Simulation summary

When Y2AtBr2 (C2/m) is calculated with r2SCAN+rVV10, the calculated band gap Eg is 0.71 eV.
When AlRh3Sc4 (P4/mmm) is calculated with r2SCAN, the reflectance dip wavelength is 510 nm and the dip reflectivity R_dip is 30 %.
When amorphous Ti52La48 oxide is calculated with r2SCAN+rVV10 (remark: a learned potential made the glass; this method failed its lab check; its conductivities tend to be low), the kAF (T = 100 K) is 0.419 W m⁻¹ K⁻¹, the kAF (T = 150 K) is 0.576 W m⁻¹ K⁻¹, the kAF (T = 200 K) is 0.690 W m⁻¹ K⁻¹, the kAF (T = 250 K) is 0.771 W m⁻¹ K⁻¹, the kAF (T = 400 K) is 0.901 W m⁻¹ K⁻¹ and the kAF (T = 500 K) is 0.942 W m⁻¹ K⁻¹.
We ran r2SCAN+U on Ni2Li3SbO6 (C2/m) and found that its average electron effective mass is 0.53 m_0.
When neutral vanadium on the Mn site in Al2Ir2Mn2VTa (P-4m2) (32-atom cell, from the pure elements) is calculated with HSE06 (remark: doubtful: it includes the strain energy of another functional's geometry), the E_f is -1.28 eV.
When Te2S6 (P21/c) is calculated with r2SCAN+rVV10, the crystal density is 3.26 g cm⁻³, the ΔE vs. competing phases is 54 meV atom⁻¹ and the cohesive energy of the solid is 2.88 eV atom⁻¹.
When Ta5LaK2O15 (P4/mbm) is calculated with r2SCAN, the modulus of elasticity in shear is 106 GPa, the elastic modulus is 267 GPa, the Poisson's ratio σ is 0.26, the crystal density is 7.26 g cm⁻³, the modulus of hydrostatic compression is 181 GPa and the A^U is 0.41.
We ran r2SCAN+rVV10 on LaVSb3 (Pbcm) and found that its number of 5s electrons per antimony atom in filled states is 1.6, its barycentre of the filled part of the Sb 5s band referenced to the Fermi energy is -9.32 eV, its number of 5p electrons per antimony atom in filled states is 3.5 and its barycentre of the filled part of the Sb 5p band referenced to the Fermi energy is -2.74 eV.
We ran r2SCAN with HSE06 band edges on a missing Fe atom in marcasite FeTe2 (Pnnm) (in the growth that favours it most) (remark: further charges may be stable) and found that its formation energy in the +2 charge state with the Fermi level at the valence band maximum is 1.45 eV, its formation energy in the -1 charge state with the Fermi level at the valence band maximum is 1.27 eV and its formation energy in the -2 charge state with the Fermi level at the valence band maximum is 1.75 eV.
When a Sn atom occupying an In lattice site in RhInSr3O6 (R-3c) is calculated with r2SCAN with HSE06 band edges, the emission FWHM at 300 K for hole capture in charge state 0 is 0.67 eV.
When Ir2ScY2 (P4/mbm) is calculated with r2SCAN, the formation enthalpy is -0.81 eV atom⁻¹.
We ran HSE06 on TiCrF6 (C2/m) and found that its calculated band gap Eg is 2.48 eV.